Compound, Symmetry, System, Method, Remark, Result
SnCuGe, No. 216, -, r2SCAN, -, minimum optical phonon frequency ω_min at the Γ point (imaginary modes negative) 114.3 1/cm; mean linear thermal expansivity at 300 K 17.63 ppm/K; Grüneisen γ(300 K) 2.117; molar heat capacity at constant pressure and 300 K 75.99 J/(mol K); S at 298.15 K 129.36 J/(mol K)
Zr2PdAs3, No. 115, -, PBEsol+DMFT, -, Sommerfeld coefficient γ 6.768 mJ/(mol K²)
MnFe2C, P21/c, -, PBEsol+DMFT, -, Sommerfeld coefficient γ 19.224 mJ/(mol K²)
Li2CrO3, No. 12, -, "harmonic phonons (r2SCAN+U, with PBEsol+U's Born charges)", -, high-to-low edge ratio of the lowest vibrational band gap in r2SCAN with a Hubbard U correction (1 if no gap exists) 1; E_ZPE (r²SCAN+U) 75.6 meV/atom; vibrational contribution to the entropy at T = 298 K from r2SCAN with a Hubbard U correction 85.2 J/(mol K); vibrational heat capacity Cv at 298 K from r2SCAN+U harmonic phonons 108.6 J/(mol K)
V4SiC2S, No. 187, in the Ti4SiC2S lattice, PBEsol+DMFT, -, Sommerfeld coefficient γ 19.144 mJ/(mol K²)
Y4Fe3Ga16, No. 123, -, r2SCAN, -, energy above the hull (EAH) 10 meV/atom; cohesive energy 3.74 eV/atom; DOS at EF 0.31 per eV per atom; band value of the electronic specific heat coefficient 16.6 mJ/(mol K²); crystal density 6.73 g/cm³
Na3Cr2USe6, No. 12, -, r2SCAN, -, energy above the hull (EAH) 17 meV/atom; cohesive energy 3.83 eV/atom; DOS at EF 0.09 per eV per atom; band value of the electronic specific heat coefficient 2.4 mJ/(mol K²); crystal density 5.37 g/cm³; ΔHf (incl. SOC) -1.256 eV/atom
amorphous Ni49Fe40Hf11, -, -, r2SCAN, a learned potential made the glass, S_vib(300 K) 3.86 k_B per atom; vibrational zero-point energy 33.5 meV/atom